DFT results

[rVV10] In3GaP4 in No. 25: average volume per atom = 25.2 Å^3/atom
[r²SCAN] LaPd3Sb2 in No. 12: average QTAIM charge of La = 1.61 e, average QTAIM charge of Pd = -0.49 e, average QTAIM charge of Sb = -0.07 e